Li2CuAl [F-43m] | PBE | cell volume: 221.6 Å³ | number of formula units Z: 4
BeHg3TeS3 [R3m] | PET-OMat-S (machine-learned potential) | volume of the conventional unit cell (hexagonal axes, 24 atoms): 614.3 Å³
Al₇Cu₄TmO₁₆ [P2/m, no. 10] | r²SCAN+U | conventional cell volume (Z = 1): 275.8 Å³ | volume per atom: 9.850 Å³
γ-phosphorus(V) nitride [Imm2, no. 44] | r²SCAN | cell volume (Z = 2): 149.9 Å³
Fe₄Ca₄O₁₁ [Pm, no. 6] | r²SCAN | unit cell volume: 216.0 Å³ | number of atoms in the cell: 19 | volume per atom: 11.37 Å³
Hf₂W₂C₃ [C2/m, no. 12] | PET-OMat-S (machine-learned potential) | volume of the conventional unit cell (Z = 2): 179.7 Å³
Ga₂Ca₃Sr [P4mm, no. 99] | r²SCAN | cell volume (6 atoms): 190.8 Å³
RuLuGe [Pnma, no. 62] | r²SCAN | unit cell volume (Z = 4): 214.4 Å³